Calculated properties

Q: What does DFT (r2SCAN) give for MgAg6Ga2 [C2/m, No. 12]?
A: The PDOS(E_F) of silver 4d orbitals per eV per atom of Ag is 0.049, the PDOS(E_F) of gallium 4s orbitals per eV per atom of Ga is 0.093 and the PDOS(E_F) of gallium 4p orbitals per eV per atom of Ga is 0.55.

Task: estimate the DFT (r2SCAN) result for MgHfPd [P4/nmm, No. 129] (remark: metallic, and in good metals electrons carry most of the heat).
Answer: Pugh's ratio B/G 1.99, P-wave velocity V_P 4.06 km s⁻¹, transverse wave speed c_T 2.23 km s⁻¹, Debye velocity 2.49 km s⁻¹, Debye characteristic temperature 280 K and κ_L,min 0.68 W/(m K)

Q: What does r2SCAN+rVV10 with HSE06 band edges give for antisite Ag on the Mg sublattice (Ag_Mg) in AgMg2InSe4 [Cm, No. 8] (2a site, fractional coordinates 0.23, 0, 0.58, growth limit where the defect forms most readily) (remark: further charges may be stable)?
A: The formation energy with the Fermi level at midgap is 0.34 eV.

Q: What does DFT (r2SCAN) give for V4ZnAl [P4/mmm, No. 123]?
A: The bulk resistivity times mean free path along the axis where the product is largest is 138 ×10⁻¹⁶ Ω m².

Task: estimate the rSCAN result for Ba2BiSb3S8 [Cm, No. 8].
Answer: electron effective mass m* 0.30 m_e

Q: What does r2SCAN with spin–orbit coupling give for Na3LiZnRuO6 [C2]?
A: The MAE density is 1.57 MJ/m³ and the magneto-crystalline anisotropy energy E_MCA is 1.2 meV per magnetic atom.

Task: estimate the r2SCAN+rVV10 with HSE06 band edges result for F-43m CdSe(110) on F-43m CdS(110).
Answer: barrier height for holes going from CdSe to CdS 0.611 eV

Q: What does r2SCAN with spin–orbit coupling give for n-type carriers in RbC8 [Fddd, No. 70] (remark: The undoped crystal's own electrons and holes change the coefficient by 10 μV/K or more up to 10²⁰ per cm³ at 300 K, up to 10²⁰ at 600 K and up to 10²¹ at 900 K, and the second set's often at heavier doping and lower temperature too. Those values hang on the overlap, and on giving electrons and holes the same relaxation time. r2SCAN can close a real gap. HSE06 gives these bands no gap)?
A: The S at carrier concentration 1e+18 cm⁻³ and T = 900 K is -20 uV/K, the S at carrier concentration 1e+19 cm⁻³ and T = 900 K is -20 uV/K, the S at carrier concentration 1e+20 cm⁻³ and T = 900 K is -20 uV/K and the S at carrier concentration 1e+21 cm⁻³ and T = 900 K is -18 uV/K.

Task: estimate the DFT (r2SCAN) result for triclinic CaSi2O5 (temp. 300 K).
Answer: κ_ph 6.7 W/(m K), phonon thermal conductivity of the isotopically pure crystal 6.8 W/(m K), lattice thermal conductivity κ_L for 100 nm grains 4.8 W/(m K), phonon thermal diffusivity D_ph 2.6 mm²/s, volumetric heat capacity at constant volume 2.56 MJ/(m³ K) and C_v-weighted anharmonic phonon linewidth as % of frequency 1.3

Task: estimate the HSE06+D3 result for AlAsSiSe [P3m1, No. 156] (under uniaxial strain of -1% in the [11-20] direction).
Answer: min. optical phonon freq. at Γ (imag. as negative) 68.28 cm-1

Q: What does hybrid DFT (HSE06) give for antisite Sc on the Sb sublattice (Sc_Sb) in double perovskite Sr2ScSbO6 [P2_1/c, No. 14]?
A: The transition level ε(0/−2) measured from the VBM is 1.15 eV and the transition level ε(0/−2) measured down from the CBM is 4.56 eV.

Q: What does DFT (r2SCAN) give for TaNbCrMn [P4mm]?
A: The minimum niobium–manganese bond distance d_min is 2.65 Å, the minimum tantalum–manganese bond distance d_min is 2.65 Å and the minimum niobium–chromium bond distance d_min is 2.67 Å.

Q: What does DFT (r2SCAN) give for Zr5Co2Pt [I4/mcm]?
A: The V_zz at the Co nucleus is 3.50 ×10²¹ V/m², the η_Q(Co) is 0.61, the magnitude of the Co quadrupole coupling constant is 35.5 MHz and the highest-frequency Co NQR line is 7.31 MHz.

Task: estimate the r2SCAN with spin–orbit coupling result for WNiP2 [P6_3/mmc, No. 194] (remark: The undoped crystal's own electrons and holes change the coefficient by 10 μV/K or more up to 10²¹ per cm³ at 300 K, up to 10²¹ at 600 K and up to 10²¹ at 900 K, and the second set's often at heavier doping and lower temperature too. Those values, of which some even have their sign reversed, hang on the overlap, and on giving electrons and holes the same relaxation time. r2SCAN can close a real gap. HSE06 gives these bands no gap).
Answer: intrinsic Seebeck coefficient along the a axis at 600 K -16 uV/K, intrinsic Seebeck coefficient along the a axis at 900 K -23 uV/K, Seebeck tensor component S_cc at 600 K without doping 13 uV/K and Seebeck tensor component S_cc at 900 K without doping 18 uV/K

Q: What does r2SCAN+rVV10 give for I4/mmm KrF2(101) on R-3m Ba3As2O8(01-12)?
A: The work of separation is 0.43 J m-2, the shortest nearest-neighbor distance across the interface is 2.41 Å and the interface dipole (ID) is 1.60 eV.

Q: What does HSE06 with spin–orbit coupling give for the CdS0.1875Se0.8125/Hg0.125Cd0.875Se heterojunction grown on ZnTe(001)?
A: The barrier height for electrons going from CdS0.1875Se0.8125 to Hg0.125Cd0.875Se is -0.190 eV, the barrier height for holes going from CdS0.1875Se0.8125 to Hg0.125Cd0.875Se is -0.153 eV, the calculated band gap E_g of CdS0.1875Se0.8125 is 1.474 eV and the calculated band gap E_g of Hg0.125Cd0.875Se is 1.132 eV.

Task: estimate the r2SCAN+rVV10 with HSE06 band edges result for Pnma SrCaGe(001) on P41212 SiO2(101).
Answer: barrier height for holes going from SrCaGe to SiO2 5.25 eV and barrier height for electrons going from SiO2 to SrCaGe -1.45 eV

Q: What does DFT (r2SCAN) give for Ca2Pt2Bi [C2/c, No. 15]?
A: The PDOS(E_F) of calcium 3d orbitals per eV per atom of Ca is 0.23, the PDOS(E_F) of platinum 5d orbitals per eV per atom of Pt is 0.32, the PDOS(E_F) of bismuth 6s orbitals per eV per atom of Bi is 0.019 and the PDOS(E_F) of bismuth 6p orbitals per eV per atom of Bi is 0.56.

Task: estimate the hybrid DFT (HSE06) result for LiTl2Np3O12 [R-3m, No. 166].
Answer: calculated band-gap energy 2.60 eV

Task: estimate the r2SCAN+rVV10 result for C17H14CoN2O4 [P-1, No. 2].
Answer: K_0 20 GPa

Q: What does DFT (r2SCAN) give for RbMgGaF6 [Imma, No. 74]?
A: The hole eff. mass (a direction) is 3.6 m_e, the c-axis hole effective mass is 16 m_e and the hole effective mass along the b axis is 25 m_e.

Q: What does r2SCAN+rVV10 give for La4BiTeS2 [Imma]?
A: The average Bader volume of La is 24.0 Å³, the average Bader volume of Bi is 43.5 Å³, the average Bader volume of Te is 41.4 Å³ and the average Bader volume of S is 29.2 Å³.

Q: What does hybrid DFT (HSE06) give for C2H9Ag2N2S3Sb [Pc]?
A: The calculated band-gap energy is 3.10 eV.

Task: estimate the DFT (r2SCAN) result for ordered Ta0.5Nb0.5W4Mo [P-1, No. 2].
Answer: mean density of states in a window of roughly ±0.4 eV centred on E_F 0.381 states/eV per atom, maximum zone-centre phonon frequency ω_max of the modelled cell 266.1 cm-1 and alloy formation enthalpy from the C2/m parent compounds NbW4Mo and TaW4Mo 0.039 meV per atom